{"formula": "AgFeOTe", "sg": "R3m", "xc": "DFT-PBE", "remark": "not the ground state", "conventional cell volume (hexagonal axes, 12 atoms) [Å³]": 235.9}
{"formula": "Sr3AsSb", "sg": "No. 59", "xc": "DFT (r2SCAN)", "conventional cell volume [Å³]": 356.8, "number of formula units Z": 2}
{"formula": "RbLiSe", "sg": "P4/nmm", "xc": "mBEEF", "conventional cell volume (Z = 2) [Å³]": 159.5}
{"formula": "PrTiO2N", "sg": "No. 19", "xc": "r2SCAN+rVV10", "conventional cell volume [Å³]": 242.2, "number of formula units Z": 4}
{"formula": "Hf2WSn3", "sg": "No. 166", "xc": "hybrid DFT (HSE06)", "conventional cell volume (hexagonal axes, 18 atoms) [Å³]": 376.1}
{"formula": "CsTiReN4", "sg": "No. 166", "xc": "r2SCAN+rVV10", "conventional cell volume (hexagonal axes) [Å³]": 862.7, "number of atoms in the cell": 42}
{"formula": "iron selenide", "sg": "No. 225", "xc": "PET-OMat-S (machine-learned potential)", "remark": "not the ground state", "conventional cell volume [Å³]": 138.4, "number of atoms in the cell": 8}
{"formula": "Ga3PO7", "sg": "No. 160", "xc": "BEEF-vdW", "conventional cell volume (hexagonal axes) [Å³]": 381.4, "number of formula units Z": 3}